r2SCAN with HSE06 band edges gives the O self-interstitial in Sm₂CoScO₆ (space group P2₁/c) (in the growth that favours it most) (remark: further charges may be stable) a formation energy with the Fermi level at midgap of 2.75 eV.
r2SCAN+U predicts that RaMn2O4 (space group P21/m) has a cell volume per atom of 14.5 Å^3/atom.
HSE06 hybrid DFT gives the (10-11) surface of NaNdSe2 (space group R-3m) (ending in half a plane of Na over Se, from the bulk band edges) (remark: 4f levels left out) a surface EA of 2.98 eV.
r2SCAN + spin-orbit coupling predicts that Y₄C₇ (space group P2₁/c) (remark: The undoped crystal's own electrons and holes change the coefficient by 10 μV/K or more up to 10¹⁹ per cm³ at 900 K, and the second set's often at heavier doping and lower temperature too. Those values hang on the gap, and on giving electrons and holes the same relaxation time. r2SCAN usually makes a gap too narrow. HSE06 gives these bands a gap of 1.19 eV) has a Seebeck coefficient at zero doping and T = 900 K of -56 μV K⁻¹.
r2SCAN meta-GGA predicts that Nb₅W₄Al (space group P4/mmm) has a single-crystal elastic constant C11 of 350 GPa, a single-crystal elastic constant C12 of 166 GPa, a single-crystal elastic constant C13 of 148 GPa, a single-crystal elastic constant C33 of 341 GPa, a single-crystal elastic constant C44 of 67.3 GPa and a single-crystal elastic constant C66 of 73.2 GPa.
r2SCAN+rVV10 with HSE06 band edges predicts that the Se self-interstitial in ordered Cd₀.₅Zn₀.₅Se (space group R3m) has an unpaired electron count at charge +1 of 1 and an unpaired electron count at charge 0 of 0.00.
r2SCAN meta-GGA gives ordered Sr₀.₅Ca₀.₅Ge₂ (space group F4̄3m) a convex hull distance ΔE_hull of 197 meV/atom, a cohesive energy of the solid of 3.60 eV per atom and a mass per unit volume of 4.98 g/cm³.
r2SCAN meta-GGA gives La₂RhZn₆ (space group P3̄m1) an ε′(633 nm) of -5.5 and an absorptive part ε_2 of the complex permittivity for 633 nm light of 21.